We ran HSE on Ca2HfO4 [Pbam] and found that its calculated min. direct gap is 5.47 eV.